At the r2SCAN+D3(BJ)-ATM level, a neutral Zn-on-Sn antisite in CdSnZn2O4 in Pm (32-atom cell, from the pure elements) (remark: doubtful: a label or description may not fit the structure that was computed) shows a defect formation enthalpy ΔHf of 0.6 eV.
According to DFT-PBEsol, a neutral Na vacancy in KNaPdS2 in Cmc21 (50-atom cell, from the pure elements) (remark: doubtful) has a defect formation enthalpy ΔHf of 2.3 eV.
At the DFT-r2SCAN level, a neutral chromium-on-cobalt antisite in CrCo4 in C2/m, #12 (Co-rich environment, 30 atoms per supercell) (remark: doubtful: the cells may be in different spin or electronic states, so their differences needn't come from the stated change) shows a defect formation enthalpy ΔHf of -0.1 eV.
According to DFT (LDA), the neutral oxygen self-interstitial in CsRbHOCl in Cm, #8 (30-atom supercell, referenced to the pure elements) (remark: doubtful: it includes the strain energy of another functional's geometry) has a defect formation enthalpy ΔHf of 0.1 eV.
At the DFT-r2SCAN level, a neutral nitrogen-on-carbon antisite (site 1 of 2) in Hf8Al2C3N3 in P-3m1, #164 (48-atom supercell, referenced to the pure elements) shows a defect formation enthalpy ΔHf of -1.9 eV.
According to DFT-HSE06, a neutral vacant iridium site in RuIrCu2Al8 in P422, #89 (48-atom supercell, referenced to the pure elements) (remark: doubtful: it includes the strain energy of another functional's geometry) has a defect formation enthalpy ΔHf of 2.6 eV.
According to mBEEF, a neutral vacant nitrogen site (site 4 of 4) in ordered YIn0.5Al0.5N2 in Pm, #6 (32-atom supercell, referenced to the pure elements) (remark: doubtful: it includes the strain energy of another functional's geometry) has a defect formation enthalpy ΔHf of 2.3 eV.
According to AM05, a neutral vacant hydrogen site (4-fold site) in BaCa2Ti2H14 in I4/mmm, #139 (38-atom supercell, referenced to the pure elements) (remark: doubtful: it includes the strain energy of another functional's geometry) has a defect formation enthalpy ΔHf of 0.8 eV.
At the DFT-r2SCAN level, a neutral vacant oxygen site (site 4 of 4) in ordered HfTa0.5Nb0.5O4 in Cmm2, #35 (24-atom supercell, referenced to the pure elements) shows a defect formation enthalpy ΔHf of 5.7 eV.
According to DFT-r2SCAN, a neutral vacant zinc site (site 2 of 3) in CaAg2Zn9 in C2/m, #12 (36-atom supercell, referenced to the pure elements) has a defect formation enthalpy ΔHf of 0.7 eV.
At the DFT-r2SCAN level, a neutral vacant yttrium site (17-fold site) in Y3Zn9Al2 in C2/m, #12 (28-atom supercell, referenced to the pure elements) shows a defect formation enthalpy ΔHf of 3.5 eV.
According to DFT-PBEsol, a neutral interstitial nitrogen atom in Hf2AgZn2 in P4/mbm, #127 (30-atom supercell, referenced to the pure elements) has a defect formation enthalpy ΔHf of -2.1 eV.